triclinic NaNbO3 in P-1, #2 by DFT (r2SCAN) -> cell volume 303.4 Å³, number of atoms in the cell 20
ZB GaAs by DFT-PBE -> cell volume (Z = 4) 189.9 Å³, volume per atom 23.73 Å³
monoclinic Na2W2O7 in P2_1/c, #14 by DFT (r2SCAN) -> cell volume (44 atoms) 585.6 Å³
monoclinic SnTi2O6 in C2, #5 by PET-MAD-S 1.6 (machine-learned potential) -> cell volume 333.9 Å³, number of formula units Z 2
tetragonal Li2SbO(PO4) in P4/ncc, #130 by DFT (r2SCAN) -> cell volume 460.4 Å³, number of atoms in the cell 36
cubic CoCu2 in Fm-3m, #225 by DFT-PBE -> cell volume (12 atoms) 169.5 Å³, volume per atom 14.12 Å³
monoclinic Ru4Al7In5 in Cm, #8 by PET-OMAD-S (machine-learned potential) -> cell volume 604.7 Å³, number of formula units Z 2, volume per atom 18.90 Å³
monoclinic BaV2O6 in P2_1/c, #14 by DFT-PBEsol -> cell volume 236.8 Å³, number of formula units Z 2
γ-CsPbI3 by DFT (r2SCAN) -> cell volume (20 atoms) 976.8 Å³, volume per atom 48.84 Å³
orthorhombic Ba3Ag9Al2 in Immm, #71 by DFT (r2SCAN) -> cell volume (28 atoms) 700.3 Å³
CaAlNi4 in F-43m by OFR2 -> cell volume (24 atoms) 317.1 Å³, volume per atom 13.21 Å³
tetragonal Cu2CdPbTe4 in I-42m, #121 by PET-OMat-S (machine-learned potential) -> cell volume 510.2 Å³, number of formula units Z 2
Fe11Ti4O20 in C2/c by r²SCAN+U -> cell volume 1555 Å³, number of formula units Z 4
Ca3Pb3Nb4S16 in C2/m by DFT-PBEsol -> cell volume (Z = 2) 1341 Å³
orthorhombic Na2FeInF7 in Imma, #74 by PBE+U -> cell volume (44 atoms) 642.8 Å³
monoclinic Na2GeSe3 in P2_1/c, #14 by r²SCAN+rVV10 -> cell volume 621.6 Å³, number of atoms in the cell 24